{"formula": "MgMnCoPt", "sg": "No. 111", "xc": "MACE-MPA-0 (machine-learned potential)", "volume of the unit cell (Z = 4) [Å³]": 224.6, "volume per atom [Å³]": 14.04}
{"formula": "C7H4Br2S", "sg": "No. 11", "xc": "r2SCAN+D3(BJ)", "volume of the unit cell (28 atoms) [Å³]": 389.7}
{"formula": "In10Al2AsPSb10", "sg": "No. 1", "xc": "MACE-MPA-0 (machine-learned potential)", "volume of the unit cell [Å³]": 805.7, "number of formula units Z": 1}
{"formula": "Th2C2Br", "sg": "No. 12", "xc": "r2SCAN+rVV10", "volume of the unit cell [Å³]": 206.0, "number of atoms in the cell": 10, "volume per atom [Å³]": 20.60}
{"formula": "MoV3S4Se4", "sg": "No. 156", "xc": "rev-vdW-DF2", "volume of the unit cell [Å³]": 221.8, "number of atoms in the cell": 12, "volume per atom [Å³]": 18.48}
{"formula": "demicheleite-(Cl) (BiSCl)", "sg": "Pnma", "xc": "r2SCAN0", "volume of the unit cell (Z = 4) [Å³]": 324.8}
{"formula": "MDH", "sg": "No. 92", "xc": "r2SCAN+D3", "volume of the unit cell (Z = 4) [Å³]": 145.8}
{"formula": "Mg5Ta3N8", "sg": "No. 166", "xc": "r²SCAN", "volume of the unit cell (hexagonal axes, Z = 3) [Å³]": 497.3}
{"formula": "PdNiGe2", "sg": "Pmn21", "xc": "SevenNet-l3i5 (machine-learned potential)", "volume of the unit cell (8 atoms) [Å³]": 120.9}
{"formula": "SrGe(BO3)2", "sg": "No. 148", "xc": "r²SCAN", "volume of the unit cell (hexagonal axes) [Å³]": 324.6, "number of atoms in the cell": 30, "volume per atom [Å³]": 10.82}
{"formula": "Rh4SbTe7", "sg": "No. 146", "xc": "r²SCAN", "volume of the unit cell (hexagonal axes, Z = 3) [Å³]": 819.0}
{"formula": "CrAg3Te4", "sg": "P-43m", "xc": "r²SCAN", "volume of the unit cell (8 atoms) [Å³]": 269.3}
{"formula": "WPd4", "sg": "No. 87", "xc": "EAM (force field)", "volume of the unit cell [Å³]": 155.5, "number of atoms in the cell": 10}
{"formula": "Mo3Co2Si3", "sg": "No. 6", "xc": "r²SCAN", "volume of the unit cell (Z = 3) [Å³]": 299.0}
{"formula": "Pb3Se2Br2", "sg": "No. 166", "xc": "optB86b-vdW", "volume of the unit cell (hexagonal axes, Z = 3) [Å³]": 666.1}
{"formula": "TiAlO3", "sg": "R-3", "xc": "SevenNet-0 (machine-learned potential)", "volume of the unit cell (hexagonal axes) [Å³]": 291.2, "number of formula units Z": 6}
{"formula": "Sc2Hf3B2C4", "sg": "No. 194", "xc": "r²SCAN", "volume of the unit cell (22 atoms) [Å³]": 262.5}
{"formula": "Na2GeClBr3", "sg": "No. 71", "xc": "HSE", "volume of the unit cell (Z = 2) [Å³]": 433.1, "volume per atom [Å³]": 30.94}
{"formula": "Cs2PaF7", "sg": "No. 15", "xc": "GGA-PBEsol", "volume of the unit cell (Z = 4) [Å³]": 726.9}
{"formula": "Pr8CoGa3", "sg": "No. 186", "xc": "r²SCAN", "volume of the unit cell [Å³]": 683.5, "number of atoms in the cell": 24}
{"formula": "tetragonal dizinc titanate", "xc": "r2SCANh", "volume of the unit cell (Z = 4) [Å³]": 299.6, "volume per atom [Å³]": 10.70}
{"formula": "sodium zirconium oxide", "sg": "No. 12", "xc": "r²SCAN", "volume of the unit cell [Å³]": 297.8, "number of atoms in the cell": 24}
{"formula": "YRuAsO", "sg": "No. 129", "xc": "r²SCAN", "volume of the unit cell (8 atoms) [Å³]": 130.7, "volume per atom [Å³]": 16.34}
{"formula": "Sn3S2Se2Te2", "sg": "No. 156", "xc": "LDA", "volume of the unit cell (9 atoms) [Å³]": 226.8}
{"formula": "MnFe3O5", "sg": "No. 63", "xc": "r2SCAN+U", "volume of the unit cell (Z = 4) [Å³]": 368.6}
{"formula": "Sr2HfZrO6", "sg": "Pmna", "xc": "GGA-PBEsol", "volume of the unit cell [Å³]": 272.0, "number of formula units Z": 2}
{"formula": "MoSTe", "sg": "No. 187", "xc": "r2SCAN+D3(BJ)", "volume of the unit cell [Å³]": 127.8, "number of atoms in the cell": 6}
{"formula": "ordered Ge0.25Si0.75", "sg": "No. 31", "xc": "GGA-PBE", "volume of the unit cell [Å³]": 170.0, "number of atoms in the cell": 8}
{"formula": "MgCd3S2Se2", "sg": "R3m", "xc": "r2SCAN+rVV10", "volume of the unit cell (hexagonal axes) [Å³]": 497.2, "number of formula units Z": 3}
{"formula": "zirconium(IV) oxide", "sg": "No. 61", "xc": "r²SCAN", "volume of the unit cell (Z = 8) [Å³]": 320.4, "volume per atom [Å³]": 13.35}
{"formula": "Hf4N5", "sg": "I4/m", "xc": "GGA-PBE", "volume of the unit cell [Å³]": 229.0, "number of atoms in the cell": 18, "volume per atom [Å³]": 12.72}
{"formula": "BaMg3C4N8", "sg": "R-3m", "xc": "TM", "volume of the unit cell (hexagonal axes) [Å³]": 613.9, "number of formula units Z": 3}